Ti8CN3 (space group C222) was studied in MACE-MPA-0 (machine-learned potential), where its cell volume V (24 atoms) equals 311.1 Å³.
Within DFT-r2SCAN, hexagonal Co2Ge (space group P6_3/mmc) is found to have a cell volume V of 69.06 Å³, a number of atoms in the cell of 6 and a volume per atom of 11.51 Å³.
Within r2SCAN+rVV10, Y2BiO2 (space group I4/mmm) is found to have a cell volume V (Z = 2) of 199.2 Å³.
Within DFT-r2SCAN, PbMoO4 (space group P2/c) is found to have a cell volume V of 182.3 Å³, a number of atoms in the cell of 12 and a volume per atom of 15.19 Å³.
Within vdW-DF2, VMoSi3Ge (space group Cm) is found to have a cell volume V of 176.3 Å³ and a number of atoms in the cell of 12.
Sc3InS6 (space group R3) was studied in DFT-HSE06, where its cell volume V (hexagonal axes, Z = 3) equals 641.1 Å³.
Within SevenNet-0 (machine-learned potential), Sr5MgS6 (space group C2/m) is found to have a cell volume V of 631.3 Å³ and a number of atoms in the cell of 24.
Within r2SCAN+U, Co2Ge3O8 (space group R-3m) is found to have a cell volume V (hexagonal axes) of 418.1 Å³ and a number of atoms in the cell of 39.
Within DFT-PBE, Nb3Mo4 (space group C2/m) is found to have a cell volume V of 233.6 Å³, a number of formula units Z of 2 and a volume per atom of 16.68 Å³.
Within DFT-PBE, Pb6S5Se (space group P-3m1) is found to have a cell volume V of 329.5 Å³, a number of atoms in the cell of 12 and a volume per atom of 27.46 Å³.
Within DFT-r2SCAN, CsAl2Ge3SiTe2 (space group Amm2) is found to have a cell volume V of 517.3 Å³ and a number of atoms in the cell of 18.
Within DFT-r2SCAN, Ca3Ag4In7 (space group C2/m) is found to have a cell volume V of 672.8 Å³ and a number of formula units Z of 2.
Fe2Co3Ni3 (space group P4mm) was studied in DFT-PBEsol, where its cell volume V equals 84.58 Å³ and its number of formula units Z equals 1.
Within DFT (LDA), Sr2IrO4 (space group I4/mmm) is found to have a cell volume V (Z = 2) of 185.8 Å³.
Within r2SCAN+D4, GaAsH2Cl2 (space group Pmmn) is found to have a cell volume V (Z = 2) of 254.4 Å³.
ScRuP (space group Pnma) was studied in DFT-r2SCAN, where its cell volume V (12 atoms) equals 180.5 Å³.
Within DFT-PBEsol, Ca2Sc6O (space group Fm-3m) is found to have a cell volume V (Z = 4) of 834.9 Å³.
CuZn2InSe4 (space group I-4) was studied in r2SCAN+rVV10, where its cell volume V (Z = 2) equals 372.6 Å³ and its volume per atom equals 23.29 Å³.
Within DFT-HSE06, Ca4MnFeN4 (space group Cm) (remark: not the ground state; doubtful) is found to have a cell volume V (Z = 2) of 313.4 Å³.
Within DFT-r2SCAN, Sc2Ti5B8C3 (space group P3m1) is found to have a cell volume V (Z = 1) of 172.4 Å³.
Na2Al2SSe3 (space group C2) was studied in DFT-r2SCAN, where its cell volume V (16 atoms) equals 403.0 Å³ and its volume per atom equals 25.19 Å³.
Within r2SCAN+D3(BJ), Na2LiN9 (space group C2/m) is found to have a cell volume V of 301.8 Å³ and a number of formula units Z of 2.
InBPSb (space group Pmm2) was studied in DFT-PBEsol, where its cell volume V equals 164.1 Å³ and its number of atoms in the cell equals 8.
Within DFT-r2SCAN, ZrAu2 (space group I4/mmm) is found to have a cell volume V of 112.6 Å³ and a number of formula units Z of 2.